First-principles data

Crystal, Symmetry, Case, Theory, Remark, Result
PrPt₂ (110)/LaAsTe (001), -, -, r²SCAN+rVV10, -, shortest film–substrate distance 2.44 Å; interface dipole 0.238 eV
MgCdTe2, Pm, -, r²SCAN+rVV10, -, average Bader volume of Mg 7.3 Å³; average Bader volume of Cd 24.2 Å³; average Bader volume of Te 52.5 Å³
Zr₅Sb₄, "P6₃/mcm, hexagonal", -, DFT-r2SCAN, -, real part of the dielectric constant at a wavelength of 633 nm -2.9; absorptive part ε2 of the complex permittivity for 633 nm light 15
Y6P2Te3S, C2/m, -, r²SCAN+rVV10, -, volume-normalized absorption cross section of a small nanosphere in water (400–700 nm) 16 μm²/μm³; volume-normalized absorption cross section of a small nanosphere in water (700–1350 nm) 14 μm²/μm³
NdPd3H4, C2, -, r²SCAN+rVV10, -, formation energy from the elements -0.45 eV/atom
In₄As₃P, "P4̄3m, cubic", O at the P position (O_P), r²SCAN+rVV10 with HSE06 band edges, -, trap level Et − Ev (0/+1) 0.65 eV; trap depth Ec − Et (0/+1) 0.00 eV
chalcopyrite MgSnAs2, I-42d, "interstitial Sn, in the growth that favours it most", r²SCAN+rVV10 with HSE06 band edges, further charges may be stable, ΔEf(q = +2) with the Fermi energy at the VBM 1.17 eV; ΔEf(q = +1) with the Fermi energy at the VBM 2.02 eV; ΔEf(q = 0) with the Fermi energy at the VBM 3.08 eV
Ta3NbV2C6, P3m1, -, PET-OMAD-S (machine-learned potential), -, atomic volume 10.2 Å3/atom
C₁₂H₃₂O₂₂Yb₂, "P1̄, triclinic", -, r²SCAN+rVV10, -, distance between the nearest hydrogen and oxygen atoms 0.97 Å; distance between the nearest hydrogen and carbon atoms 1.09 Å; distance between the nearest carbon and oxygen atoms 1.25 Å; distance between the nearest ytterbium and oxygen atoms 2.26 Å
RbPbNbO₄, "P2₁/m, monoclinic", -, r²SCAN shifted to the HSE06 gap, -, "n (λ = 589 nm, E nearly ⊥ ab) 1.82; refractive index n along [010] at λ = 589 nm 1.88; refractive index at 589 nm in a direction 10° from the a axis 1.90"
Sr₄Mg₃Ag₂, "C2/m, monoclinic", -, DFT-r2SCAN, -, Sr 4d contribution to N(EF) in states per eV per Sr atom 0.96; Ag 4d contribution to N(EF) in states per eV per Ag atom 0.034
SnO2, P42/mnm, "Au migration by the interstitial mechanism, rutile, charge +1", DFT-HSE06, -, Em along [0 0 1] 0.18 eV
Ti₃FeRu₄, "P4/mmm, tetragonal", -, DFT-r2SCAN, -, imaginary part of the dielectric constant due to interband transitions at 3 eV 32; imaginary part of the dielectric constant due to interband transitions at 5 eV 12
Ba₃Rh₇In₂, "R3̄m, rhombohedral", -, DFT-r2SCAN, -, "unscreened plasma frequency 2.44 eV; root-mean-square Fermi velocity 3.76 ×10⁵ m/s; resistivity–mean free path product (ρλ) 32.5 ×10⁻¹⁶ Ω m²; ωp,min 1.95 eV; maximum plasma frequency 2.66 eV; ρλ along the most favorable axis 28.0 ×10⁻¹⁶ Ω m²"
LaFeAl, C2/m, -, DFT-r2SCAN, -, "unscreened plasma frequency 1.56 eV; root-mean-square Fermi velocity 2.33 ×10⁵ m/s; resistivity–mean free path product (ρλ) 50.9 ×10⁻¹⁶ Ω m²; ωp,min 1.39 eV; maximum plasma frequency 1.66 eV; ρλ along the most favorable axis 44.3 ×10⁻¹⁶ Ω m²"
NpIBr₃, "Pmma, orthorhombic", -, r²SCAN+rVV10, -, energy above the ground-state hull 100 meV per atom; cohesive energy (E_coh) 3.62 eV/atom; D_calc 5.44 g cm⁻³
LiTlY2Cl8, P2/m, -, r²SCAN+rVV10, -, m*_DOS (electrons) 5.3 m_0; Nc at 300 K 3e+20 cm⁻³; ΔE to next CB 0.52 eV; hole effective mass mh* 1.4 m_0; density of states effective mass of holes 2.5 m_0; 300 K effective density of valence-band states NV 1e+20 cm⁻³
C₂₃H₂₂BrN₃O₃, "P1, triclinic", -, r²SCAN+rVV10, -, energy above the ground-state hull 233 meV per atom; cohesive energy (E_coh) 4.98 eV/atom; D_calc 1.58 g cm⁻³
Mg₄Hg₁₁NiS₁₆, "Fmm2, orthorhombic", -, r²SCAN+rVV10, -, formation energy from the elements -0.55 eV/atom
YZnAsO, "P4/nmm, tetragonal", C at the As position (C_As), DD-RSH-CAM, -, trap level Et − Ev (-1/0) 0.00 eV; trap depth Ec − Et (-1/0) 1.86 eV
C₂₂H₃₀N₄O₆, "P1̄, triclinic", -, r²SCAN+rVV10, -, second-order elastic constant C11 18.7 GPa; second-order elastic constant C12 11.2 GPa; second-order elastic constant C13 12.8 GPa; second-order elastic constant C22 22.3 GPa; second-order elastic constant C23 9.0 GPa; second-order elastic constant C33 17.8 GPa
quartz-type BAsO4, P3121, interstitial H, r²SCAN with HSE06 band edges, -, emission linewidth at 300 K for hole capture by the -1 charge state 0.80 eV
Sr₂SnSi, "Amm2, orthorhombic", -, DFT-r2SCAN, -, bulk modulus 41 GPa
ferroelectric LiTaO₃, -, interstitial O (Oᵢ), r²SCAN with HSE06 band edges, -, trap depth Ec − Et (+3/+4) 5.09 eV; trap level Et − Ev (+2/+3) 0.83 eV; trap depth Ec − Et (+2/+3) 4.56 eV; trap level Et − Ev (+1/+2) 1.40 eV; trap depth Ec − Et (+1/+2) 3.99 eV
RhPdPt2, P4/mmm, -, DFT-r2SCAN, -, "ħω_p (intraband, unscreened) 7.51 eV; smallest principal Drude plasma energy ħω_p 7.38 eV; plasmonic FOM (−Re ε/Im ε) at 633 nm 0.90; solar energy absorption of an opaque layer 21 %; visible light transmittance of a 10 nm film 15 %; hyperbolic bandwidth 0.00 eV"
La₅Rh₂Sb, "I4/mcm, tetragonal", -, DFT-r2SCAN, -, calculated energy band gap 0.00 eV
CaTaIr₂Al, "I4̄m2, tetragonal", -, DFT-r2SCAN, -, plasma frequency along the a axis 3.6 eV; plasma energy along the c axis 3.9 eV
U₃O₈, "Cmmm, orthorhombic", -, r²SCAN+U, -, net spin moment 0.00 μ_B/atom
Ca₃SbAs, "Pmmn, orthorhombic", free holes, HSE06 with spin–orbit coupling, -, maximum PF/τ at 300 K 4.5 ×10¹⁰ W/(m K² s); maximum PF/τ at 600 K 10 ×10¹⁰ W/(m K² s); maximum PF/τ at 900 K 15 ×10¹⁰ W/(m K² s)
GaIn₅As₃Sb₃, "Pmm2, orthorhombic", +3.6% uniaxial strain along [100], DFT-r2SCAN, -, elastic strain energy 7.932 meV per atom; uniaxial stress σ (positive in tension) 2.250 GPa
YFeCuSi₂, "I4̄m2, tetragonal", -, DFT-r2SCAN, -, magnitude of e²qQ/h at the Cu site 3.24 MHz; highest Cu NQR frequency 1.64 MHz; principal EFG component Vzz at the Si site -2.14 ×10²¹ V/m²; ηQ(Si) 0.87
Al2RhC4O4Cl7, P-1, -, r²SCAN+rVV10, -, average Bader volume of Al 4.5 Å³; average Bader volume of Rh 19.1 Å³; average Bader volume of C 9.5 Å³; average Bader volume of O 19.5 Å³; average Bader volume of Cl 34.2 Å³